Calculated properties

r²SCAN run on Hg3Ga2S6 (space group P21, monoclinic) finished: shallow-donor binding energy in the hydrogenic effective-mass approximation = 14.2 meV, effective donor Bohr radius a_D = 34.9 Å, static permittivity ε_s in the screened Coulomb potential of a point charge = 14.6
r2SCAN+rVV10 run on Cd3BeSe4 (space group P-43m, cubic) finished: shallow-donor binding energy in the hydrogenic effective-mass approximation = 21.7 meV, effective donor Bohr radius a_D = 34.4 Å, static permittivity ε_s in the screened Coulomb potential of a point charge = 9.6
r2SCAN+rVV10 run on RbLi3Se2 (space group C2/m, monoclinic) finished: shallow-donor binding energy in the hydrogenic effective-mass approximation = 74.5 meV, effective donor Bohr radius a_D = 11.6 Å, static permittivity ε_s in the screened Coulomb potential of a point charge = 8.8